Calculated properties

DFT (PBEsol) predicts that trigonal SrAg2Te2 (P-3m1, No. 164) has a unit cell volume (Z = 1) of 140.5 Å³.
HSE06 hybrid DFT gives tetragonal LaAu4Cd3 (P4/mmm, No. 123) a unit-cell volume of 189.4 Å³ and a number of formula units Z of 1.
HSE06 hybrid DFT gives In2GaN2As (P3m1) a unit-cell volume of 106.1 Å³, a number of atoms in the cell of 6 and a volume per atom of 17.68 Å³.
r2SCAN+rVV10 predicts that cubic Hg3BeTe4 (P-43m, No. 215) has a unit cell volume (Z = 1) of 249.4 Å³.
HSE12+SOC gives orthorhombic Hf4Nb4ZnIn (Cmmm, No. 65) a cell volume V (20 atoms) of 395.0 Å³ and a volume per atom of 19.75 Å³.
r2SCAN meta-GGA gives ZrPtIn (P-62c) a unit cell volume of 351.2 Å³, a number of atoms in the cell of 18 and a volume per atom of 19.51 Å³.
PET-MAD-S 1.6+D3(BJ) (machine-learned potential) gives CuAu-ordered CuAlSe2 (P-4m2) a cell volume V of 84.70 Å³ and a number of atoms in the cell of 4.
HSE06 hybrid DFT predicts that TiTaPtAl3 (Amm2) has a unit cell volume of 186.9 Å³, a number of formula units Z of 2 and a volume per atom of 15.57 Å³.
GFN1-xTB (tight binding) gives Pb2Si6C7Ge (P3m1) a volume of the conventional unit cell of 229.4 Å³ and a number of atoms in the cell of 16.
r2SCAN+rVV10 gives TlOCl (Aem2) a unit cell volume of 272.4 Å³, a number of formula units Z of 4 and a volume per atom of 22.70 Å³.
PET-OMAD-S (machine-learned potential) predicts that orthorhombic Pd5In (Cmmm, No. 65) has a conventional cell volume (Z = 2) of 182.8 Å³.
DFT (PBEsol) predicts that Ag2Al (C2/c) has a cell volume of 193.4 Å³ and a number of formula units Z of 4.
DFT (PBEsol) predicts that hexagonal ThPtPb (P-62m, No. 189) has a unit cell volume of 215.0 Å³ and a number of atoms in the cell of 9.
r2SCAN+rVV10 gives Cd3SbI3 (Pmm2) a cell volume V (7 atoms) of 272.2 Å³.
r2SCAN+D3(BJ) gives monoclinic HfSbTe4 (P2/m, No. 10) a unit cell volume (Z = 1) of 192.8 Å³.
rev-vdW-DF2 predicts that VReSe2Te2 (P-6m2) has a unit cell volume (Z = 1) of 137.1 Å³.